Computed values

orthorhombic BaB2S3O13 (Pnma), at 300 K; r²SCAN; cubic-to-harmonic force ratio in percent at classical thermal displacements: 13
monoclinic silicon arsenide (C2/m), at 600 K; r²SCAN+rVV10; cubic-to-harmonic force ratio in percent at classical thermal displacements: 20; percentage share of four-phonon interactions in the scattering of heat-conducting phonons: 12; 100 × κC/(κP + κC): 1
hexagonal VBeLa3S7 (P6_3), at 600 K; r²SCAN; cubic-to-harmonic force ratio in percent at classical thermal displacements: 26; percentage share of four-phonon interactions in the scattering of heat-conducting phonons: 9; 100 × κC/(κP + κC): 27
orthorhombic GaTeCl (Pnnm), at 300 K; r²SCAN+rVV10; cubic-to-harmonic force ratio in percent at classical thermal displacements: 18; percentage share of four-phonon interactions in the scattering of heat-conducting phonons: 15; 100 × κC/(κP + κC): 3
ZnCoP2O7 (P21/c), at 600 K; r²SCAN+U; cubic-to-harmonic force ratio in percent at classical thermal displacements: 19; percentage share of four-phonon interactions in the scattering of heat-conducting phonons: 17; 100 × κC/(κP + κC): 41
monoclinic YS2 (yttrium disulfide) (C2/m), at 600 K; r²SCAN; cubic-to-harmonic force ratio in percent at classical thermal displacements: 25; percentage share of four-phonon interactions in the scattering of heat-conducting phonons: 8; 100 × κC/(κP + κC): 5
cubic Ni3Hf3As4 (I-43d), at 600 K; r²SCAN; cubic-to-harmonic force ratio in percent at classical thermal displacements: 22; percentage share of four-phonon interactions in the scattering of heat-conducting phonons: 9; 100 × κC/(κP + κC): 15
natroxalate (disodium oxalate), at 300 K; r²SCAN; cubic-to-harmonic force ratio in percent at classical thermal displacements: 14
orthorhombic Mn6SrO11 (Cmc2_1), at 300 K; r²SCAN+U; cubic-to-harmonic force ratio in percent at classical thermal displacements: 14; percentage share of four-phonon interactions in the scattering of heat-conducting phonons: 6; 100 × κC/(κP + κC): 17
monoclinic ReBa2LiN4 (P2_1/m), at 300 K; r²SCAN; cubic-to-harmonic force ratio in percent at classical thermal displacements: 15; percentage share of four-phonon interactions in the scattering of heat-conducting phonons: 9; 100 × κC/(κP + κC): 5
tetragonal Cr2TeO6 (P4_2/mnm), at 600 K; r²SCAN+U; cubic-to-harmonic force ratio in percent at classical thermal displacements: 18; percentage share of four-phonon interactions in the scattering of heat-conducting phonons: 6; 100 × κC/(κP + κC): 3
monoclinic BiGeTe3 (C2/m), at 300 K; r²SCAN+rVV10; cubic-to-harmonic force ratio in percent at classical thermal displacements: 24; percentage share of four-phonon interactions in the scattering of heat-conducting phonons: 12; 100 × κC/(κP + κC): 12
Ruddlesden-Popper Mn2Sr3O7, at 300 K; r²SCAN+U; cubic-to-harmonic force ratio in percent at classical thermal displacements: 14; percentage share of four-phonon interactions in the scattering of heat-conducting phonons: 7; 100 × κC/(κP + κC): 5
orthorhombic TiBi2O5 (Cmc2_1), at 300 K; r²SCAN; cubic-to-harmonic force ratio in percent at classical thermal displacements: 15; percentage share of four-phonon interactions in the scattering of heat-conducting phonons: 20; 100 × κC/(κP + κC): 35
Rb2PrCl5 (Pnma), at 300 K; r²SCAN+rVV10; cubic-to-harmonic force ratio in percent at classical thermal displacements: 26; percentage share of four-phonon interactions in the scattering of heat-conducting phonons: 13; 100 × κC/(κP + κC): 27
monoclinic Bi2Ba2O2Se3 (C2/m), at 600 K; r²SCAN+rVV10; cubic-to-harmonic force ratio in percent at classical thermal displacements: 28; percentage share of four-phonon interactions in the scattering of heat-conducting phonons: 20; 100 × κC/(κP + κC): 24
tetragonal FeBiO4 (I4_1md), at 600 K; r²SCAN+U; cubic-to-harmonic force ratio in percent at classical thermal displacements: 22; percentage share of four-phonon interactions in the scattering of heat-conducting phonons: 8; 100 × κC/(κP + κC): 10
trigonal ZnCuSr2O2Se2 (P3m1), at 300 K; r²SCAN; cubic-to-harmonic force ratio in percent at classical thermal displacements: 24; percentage share of four-phonon interactions in the scattering of heat-conducting phonons: 12; 100 × κC/(κP + κC): 2
rhombohedral TaBa3NaS6 (R-3c), at 300 K; r²SCAN+rVV10; cubic-to-harmonic force ratio in percent at classical thermal displacements: 19; percentage share of four-phonon interactions in the scattering of heat-conducting phonons: 5; 100 × κC/(κP + κC): 12
monoclinic CrSO4F (C2/c), at 600 K; r²SCAN+U; cubic-to-harmonic force ratio in percent at classical thermal displacements: 19; percentage share of four-phonon interactions in the scattering of heat-conducting phonons: 32; 100 × κC/(κP + κC): 21
cubic AlZnIrTi (F-43m), at 600 K; r²SCAN; cubic-to-harmonic force ratio in percent at classical thermal displacements: 20; percentage share of four-phonon interactions in the scattering of heat-conducting phonons: 30; 100 × κC/(κP + κC): 9
chalcopyrite cadmium germanium phosphide (I-42d), at 600 K; r²SCAN; cubic-to-harmonic force ratio in percent at classical thermal displacements: 24; percentage share of four-phonon interactions in the scattering of heat-conducting phonons: 21; 100 × κC/(κP + κC): 2
monoclinic TiCr2Na2S6 (C2/m), at 300 K; r²SCAN; cubic-to-harmonic force ratio in percent at classical thermal displacements: 19; percentage share of four-phonon interactions in the scattering of heat-conducting phonons: 11; 100 × κC/(κP + κC): 10
monoclinic MgCu2SiTe3S (Cm), at 300 K; r²SCAN+rVV10; cubic-to-harmonic force ratio in percent at classical thermal displacements: 21; percentage share of four-phonon interactions in the scattering of heat-conducting phonons: 14; 100 × κC/(κP + κC): 1
tetragonal CmTeCl (P4/nmm), at 300 K; r²SCAN+rVV10; cubic-to-harmonic force ratio in percent at classical thermal displacements: 16; percentage share of four-phonon interactions in the scattering of heat-conducting phonons: 7; 100 × κC/(κP + κC): 4
tetragonal Mg2GeS4 (I-42m), at 600 K; r²SCAN; cubic-to-harmonic force ratio in percent at classical thermal displacements: 26; percentage share of four-phonon interactions in the scattering of heat-conducting phonons: 19; 100 × κC/(κP + κC): 7
rhombohedral InScO3 (R-3), at 300 K; r²SCAN; cubic-to-harmonic force ratio in percent at classical thermal displacements: 16; percentage share of four-phonon interactions in the scattering of heat-conducting phonons: 3; 100 × κC/(κP + κC): 3
rhombohedral NiLa2Ba2Te2O12 (R-3), at 300 K; r²SCAN+U; cubic-to-harmonic force ratio in percent at classical thermal displacements: 15; percentage share of four-phonon interactions in the scattering of heat-conducting phonons: 7; 100 × κC/(κP + κC): 11
rhombohedral VFeF6 (R-3), at 300 K; r²SCAN+U; cubic-to-harmonic force ratio in percent at classical thermal displacements: 20; percentage share of four-phonon interactions in the scattering of heat-conducting phonons: 9; 100 × κC/(κP + κC): 7
monoclinic Na2ZnSiO4 (sodium zinc orthosilicate) (Pc), at 600 K; r²SCAN; cubic-to-harmonic force ratio in percent at classical thermal displacements: 24; percentage share of four-phonon interactions in the scattering of heat-conducting phonons: 19; 100 × κC/(κP + κC): 22
tetragonal Al2GeSe (I-42d), at 300 K; r²SCAN; cubic-to-harmonic force ratio in percent at classical thermal displacements: 18; percentage share of four-phonon interactions in the scattering of heat-conducting phonons: 9; 100 × κC/(κP + κC): 1
monoclinic Ni2SrF8 (C2), at 300 K; r²SCAN+U; cubic-to-harmonic force ratio in percent at classical thermal displacements: 18; percentage share of four-phonon interactions in the scattering of heat-conducting phonons: 11; 100 × κC/(κP + κC): 15